Computed values

When Ti2Fe2Rh2GaAl (space group P-4m2) is calculated with HSE06, the E_f is -0.67 eV atom⁻¹. When LuPt5 (space group P6/mmm) is calculated with WC (remark: doubtful: it includes the strain energy of another functional's geometry), the E_f is -0.58 eV atom⁻¹.